Q: What does HSE06 hybrid DFT give for silver at an interstitial site (Ag$_{\mathrm{i}}$) in glassy AlN (averaged over sites) (remark: this method failed its lab check in oxides; a learned potential made the glass; only 3 of 6 sites gave a value)?
A: The Hubbard correlation energy U_eff of the center with charge 0 is -0.12 eV.